Simulation summary

SnOF2 [Pnma]
functional: an optimally tuned hybrid (PBE-based, with a spin-orbit correction)
calculated lowest direct band gap minus fundamental band gap from the optimally tuned hybrid: 0.00 eV